Computed values

Ti2InO (space group P63/mmc, no. 194) / SG4 / conventional cell volume 112.7 Å³ / number of formula units Z 2
La2Sc2Pt2O (space group I4/mmm, no. 139) / DFT-r2SCAN / unit cell volume (14 atoms) 291.3 Å³
Hf3N2 (space group C2/m, no. 12) / DFT (LDA) / unit cell volume (Z = 2) 132.2 Å³
forsterite (Mg2SiO4) (space group Pnma, no. 62) / HSEsol / cell volume V 283.9 Å³ / number of atoms in the cell 28